Within r²SCAN, Cu6Pd8Ta (P-31m, trigonal) is found to have a K0 of 183 GPa.